Computed values

AgCa2Cd (space group Fm-3m, cubic) by hybrid DFT (HSE06) → atomic volume 27.5 Å³ per atom
As4Ga2MgSn (space group I-42m, tetragonal), calculated at 600 K by r2SCAN+rVV10 → a-axis lattice thermal conductivity 7.3 W m-1 K-1, b-axis lattice thermal conductivity 7.3 W m-1 K-1, c-axis lattice thermal conductivity 6.9 W m-1 K-1
LaPtZn (space group P-62m, hexagonal) by DFT (r2SCAN) → Fermi-level DOS projected onto La 5d orbitals (per eV per La atom) 1.03, Fermi-level DOS projected onto La 4f orbitals (per eV per La atom) 0.15, Fermi-level DOS projected onto Pt 5d orbitals (per eV per Pt atom) 0.18, Fermi-level DOS projected onto Zn 3d orbitals (per eV per Zn atom) 0.008
B3GaNi10 (space group Fm-3m, cubic) by DFT (r2SCAN) → Fermi-level DOS projected onto Ni 3d orbitals (per eV per Ni atom) 0.62, Fermi-level DOS projected onto Ga 4s orbitals (per eV per Ga atom) 0.035, Fermi-level DOS projected onto Ga 4p orbitals (per eV per Ga atom) 0.23, Fermi-level DOS projected onto B 2p orbitals (per eV per B atom) 0.13
Al2Ni5Zn (space group Cmmm, orthorhombic) by HISS → density of electronic states g(E) within roughly 0.2 eV on either side of the Fermi level 0.175 states/eV per atom
NiO8P2Ti (space group R3, rhombohedral) by r2SCAN+U and HSE06 → static dielectric constant ε_0 10.3
Cu2PdSn (space group Pmmn, orthorhombic) by DFT (r2SCAN) → volume-specific absorption cross-section σ_abs/V of a small sphere in H₂O (400–700 nm) 24 μm²/μm³, volume-specific absorption cross-section σ_abs/V of a small sphere in H₂O (700–1350 nm) 3.0 μm²/μm³
Te2O3F2 (space group P-1), -1% biaxial strain in the (001) plane by HSE06+D3(BJ) → minimum optical phonon frequency ω_min at the Γ point (imaginary modes negative) 78.73 cm⁻¹
TaTi3 (space group Imm2, orthorhombic) by DFT (r2SCAN) → N(E_F) with SOC 1.05 per eV per atom, cohesion energy calculated with SO coupling 5.29 eV atom⁻¹
AlAu2Ti (space group Fm-3m, cubic) by DFT (r2SCAN) → modulus of rigidity (G) 25.7 GPa, Young's modulus 73.1 GPa, Poisson's ratio σ 0.42, density ρ 11.8 g/cm3, hydrostatic bulk modulus 156 GPa, A_U 13
Al2MgPt4Y (space group R-3m, rhombohedral) by DFT (r2SCAN) → optical reflectivity R at 450 nm 57 %, optical reflectivity R at 550 nm 68 %, optical reflectivity R at 633 nm 70 %, optical reflectivity R at 650 nm 70 %
As3SeZr2 (space group P4mm, tetragonal) by DFT (r2SCAN) → atomic volume 19.5 Å³ per atom